Calculated properties

[r²SCAN] TiPd₂Al₃ [P4/mmm, tetragonal]: G-modulus = 65 GPa, Young's modulus = 170 GPa
[r2SCAN+rVV10] C₁₀H₁₀Na₂O₈S₂ [P2₁/c, monoclinic]: G-modulus = 9.4 GPa, Young's modulus = 22.5 GPa, transverse contraction ratio = 0.20, density = 1.87 g/cc, bulk modulus (K) = 9.5 GPa, universal elastic anisotropy index = 3.1
[r2SCAN+rVV10] Ba₈PdBi₅ [I4̄, tetragonal]: G-modulus = 12.7 GPa, Young's modulus = 32.9 GPa, transverse contraction ratio = 0.30, density = 6.49 g/cc, bulk modulus (K) = 27.2 GPa, universal elastic anisotropy index = 1.0
[r²SCAN] SrNiAl9 [P63/mmc]: G-modulus = 45.5 GPa, Young's modulus = 114 GPa, transverse contraction ratio = 0.25, density = 3.26 g/cc, bulk modulus (K) = 76.4 GPa, universal elastic anisotropy index = 0.29
[r²SCAN] Sr3GdRhO6 [R-3c]: G-modulus = 63.7 GPa, Young's modulus = 162 GPa, transverse contraction ratio = 0.27, density = 6.51 g/cc, bulk modulus (K) = 115 GPa, universal elastic anisotropy index = 0.33
[r²SCAN] Y₃IrPtIn₃ [P6̄, hexagonal]: G-modulus = 38.5 GPa, Young's modulus = 101 GPa, transverse contraction ratio = 0.31, density = 8.96 g/cc, bulk modulus (K) = 88.7 GPa, universal elastic anisotropy index = 0.38
[r²SCAN] V4MoRu3 [Pmmm]: G-modulus = 110 GPa, Young's modulus = 289 GPa, transverse contraction ratio = 0.31, density = 9.21 g/cc, bulk modulus (K) = 254 GPa, universal elastic anisotropy index = 0.06
[r2SCAN+rVV10] Y₅PtSb₂ [Pnma, orthorhombic]: G-modulus = 38.3 GPa, Young's modulus = 96.9 GPa, transverse contraction ratio = 0.27, density = 6.77 g/cc, bulk modulus (K) = 68.2 GPa, universal elastic anisotropy index = 0.40
[r²SCAN] Fe₃Co₃Si₂ [R3m, rhombohedral]: G-modulus = 126 GPa, Young's modulus = 322 GPa, transverse contraction ratio = 0.28, density = 7.66 g/cc, bulk modulus (K) = 241 GPa, universal elastic anisotropy index = 0.47
[r²SCAN] CeHf7O16 [P1]: G-modulus = 88 GPa, Young's modulus = 231 GPa
[r²SCAN] Ca₂Au₂Al [C2/c, monoclinic]: G-modulus = 21 GPa, Young's modulus = 57 GPa
[r2SCAN+rVV10] Ba2Ca2BiAsO [I4mm]: G-modulus = 30.0 GPa, Young's modulus = 73.9 GPa, transverse contraction ratio = 0.23, density = 5.39 g/cc, bulk modulus (K) = 45.4 GPa, universal elastic anisotropy index = 0.60